* VO(PO₄) in P4/n, holes: HSE06 with spin–orbit coupling (remark: The holes are so heavy that they may hop rather than move in bands, which the calculation assumes) Seebeck coefficient α for a doping density of 1e+18/cm³ at 900 K 913 uV/K, Seebeck coefficient α for a doping density of 1e+19/cm³ at 900 K 714 uV/K, Seebeck coefficient α for a doping density of 1e+20/cm³ at 900 K 516 uV/K, Seebeck coefficient α for a doping density of 1e+21/cm³ at 900 K 317 uV/K